Simulation summary

| Compound | Symmetry | System | Theory | Result |
|---|---|---|---|---|
| orthorhombic Ga2InN3 | Cmc2_1 | N_{Ga} defect | HSE06 hybrid DFT | double donor level (2+/+) above E_v 1.31 eV; double donor level (2+/+) below E_c 0.85 eV; donor level (+/0) above E_v 1.98 eV; donor level (+/0) below E_c 0.18 eV |
| Ga2Te5 | Cmc21 | Br on Te's site, site 4a at 0 0.14 0.57 | r2SCAN+rVV10 with HSE06 band edges | transition level (+/-) above E_v 0.93 eV; transition level (+/-) below E_c 0.31 eV |